crystal, symmetry, system, method, remark, result
Cu3TaTe4, P-43m, Te vacancy, r²SCAN+rVV10 with HSE06 band edges, -, E(+1/0) - E_VBM 0.48 eV; E_CBM - E(+1/0) 1.23 eV; E(0/-1) - E_VBM 1.42 eV; E_CBM - E(0/-1) 0.30 eV
ferroelectric orthorhombic hafnium dioxide, -, Ar interstitial (Ar_{i}), DD-RSH-CAM, further charges may be stable, E(+4/+3) - E_VBM 1.17 eV; E_CBM - E(+4/+3) 6.02 eV; E(+3/+2) - E_VBM 1.66 eV; E_CBM - E(+3/+2) 5.53 eV; E(+2/0) - E_VBM 2.12 eV; E_CBM - E(+2/0) 5.07 eV
Ruddlesden-Popper strontium orthotitanate, "I4/mmm, tetragonal", "F dopant on an O site (F_{O}), 4e site (0, 0, 0.16)", HSE06 hybrid DFT, -, E(+1/0) - E_VBM 3.52 eV; E_CBM - E(+1/0) 0.00 eV
GeSb2Se4, R-3m, "Se vacancy, site 6c at 0 0 0.13", HSE06 hybrid DFT, further charges may be stable, E(+2/+1) - E_VBM 0.41 eV; E_CBM - E(+2/+1) 0.00 eV; E(+1/0) - E_VBM 0.41 eV; E_CBM - E(+1/0) 0.00 eV
Mg2HgTe3, "Cc, monoclinic", "Ni dopant on a Mg site (Ni_{Mg}), Wyckoff site 4a, x = 0, y = 0.08, z = 0", HSE06 hybrid DFT, -, E(0/-1) - E_VBM 1.32 eV; E_CBM - E(0/-1) 0.75 eV
alpha-quartz silicon dioxide, "P3_221, trigonal", Si vacancy (V_{Si}), PBE0, the host may rearrange around v_Si(-2), E(0/-2) - E_VBM 4.66 eV
MgCuP, "Pnma, orthorhombic", Cu antisite on the Mg site (Cu_{Mg}), r²SCAN with HSE06 band edges, -, E(0/-1) - E_VBM 0.01 eV; E_CBM - E(0/-1) 0.48 eV
BaMgO2, P4/nmm, "Cl on O's site, site 2c at 0.25 0.25 0.66", HSE06 hybrid DFT, -, E(+1/0) - E_VBM 4.17 eV; E_CBM - E(+1/0) 0.02 eV